We ran r2SCAN+U+rVV10 on MnSbF8 (P-1, triclinic) and found that its unit-cell volume (Z = 2) is 282.4 Å³. We ran DFT-r2SCAN on PtRhO2 (R-3m) and found that its cell volume V (hexagonal axes) is 142.4 Å³ and its number of atoms in the cell is 12. When SnZr2 (I4/mcm, tetragonal) is calculated with DFT (LDA), the conventional cell volume (12 atoms) is 259.2 Å³. We ran DFT-r2SCAN on Ti3Sc2CN4 (I4/mmm, tetragonal) and found that its cell volume is 206.4 Å³ and its number of atoms in the cell is 20. When InAgGeS4 (I-4, tetragonal) is calculated with DFT-HSE06, the volume of the unit cell (14 atoms) is 351.3 Å³. We ran MACE-MPA-0 (machine-learned potential) on GeTeS4 (Cmmm, orthorhombic) and found that its unit cell volume is 276.6 Å³ and its number of atoms in the cell is 12. When cubic perovskite CsHgF3 (Pm-3m) is calculated with DFT-PBE, the unit cell volume is 103.2 Å³, the number of atoms in the cell is 5 and the volume per atom is 20.64 Å³. We ran r2SCAN+rVV10 on In4Pr13As10 (Immm, orthorhombic) and found that its cell volume is 1540 Å³ and its number of atoms in the cell is 54. When Sb4SeTe5 (C2/m) is calculated with DFT (LDA), the cell volume V is 627.8 Å³ and the number of formula units Z is 2. We ran DFT-r2SCAN on Al2NiScY (C2/m, monoclinic) and found that its cell volume is 391.0 Å³ and its number of formula units Z is 4. We ran DFT-r2SCAN on SrKCO3F (P-6m2, hexagonal) and found that its conventional cell volume (Z = 1) is 112.7 Å³. When hexagonal gallium monotelluride is calculated with PBEsol+D3, the conventional cell volume is 231.9 Å³, the number of atoms in the cell is 8 and the volume per atom is 28.98 Å³. We ran DFT-PBEsol on Bi2Zn4O (I4/mmm, tetragonal) and found that its volume of the unit cell (Z = 2) is 268.1 Å³ and its volume per atom is 19.15 Å³. When MoTa5 (Cmmm, orthorhombic) is calculated with DFT-r2SCAN, the unit-cell volume (Z = 2) is 211.2 Å³. When Zr3Ru3Sb2As (P-62m) is calculated with DFT-r2SCAN, the cell volume (9 atoms) is 162.8 Å³ and the volume per atom is 18.09 Å³. When BaLiAs (P-6m2, hexagonal) is calculated with MACE-MPA-0 (machine-learned potential), the cell volume V is 82.86 Å³ and the number of formula units Z is 1.